Calculated properties

When NaEuO2 (No. 166) is calculated with r2SCAN (remark: the magnetic order is undecided), the magnetic moment is 6.0 μB per formula unit. We ran r2SCAN+rVV10 on VSbS3 (No. 62) and found that its magnetic moment is 2.0 μB per formula unit. We ran PBE on Ni8Zn2Ga3Ge3 (No. 146) and found that its magnetic moment is 0.00 μB per formula unit. We ran r2SCAN+rVV10 on K2Zn7Sn2As8 (P42/nmc) and found that its magnetic moment is 0.00 μB per formula unit.